Simulation summary

Within GGA-PBEsol, ordered In0.5Al0.5N in P3m1 is found to have a cell length a of 3.307 angstrom, a c of 5.454 angstrom, a D_calc of 5.459 g cm⁻³ and an average nearest-neighbor distance of 1.954 angstrom.

Within vdW-DF-cx, a two-dimensional crystal of zinc dichloride in P42/nmc (5 layers) is found to have a cleaving energy of 0.26 J m-2.

Tb3NbO7 in Amm2 was studied in GGA-PBE, where its average volume per atom equals 13.8 A^3/atom.

LiSbSCl2 in Cmcm was studied in r2SCAN+rVV10, where its D_calc equals 3.54 g cm⁻³, its E_hull (compound itself excluded from the hull) equals 50 meV atom⁻¹ and its E_coh equals 3.23 eV/atom.

NaAg3O2 in Ibam was studied in r²SCAN, where its D_calc equals 6.61 g cm⁻³, its E_hull (compound itself excluded from the hull) equals -25 meV atom⁻¹ and its E_coh equals 3.13 eV/atom.

Within r2SCANh, NaMg2NSe in P4/mmm is found to have a net spin moment of 0.00 μ_B/atom.

K2MoCl6 in C2/m was studied in r2SCAN+U+rVV10, where its calculated band-gap energy equals 1.22 eV.

Within DD-r2SCANH, ScB2CO6 in P-1 is found to have a minimum direct energy gap less the fundamental gap with the dielectric-dependent hybrid DD-r²SCANH of 0.17 eV.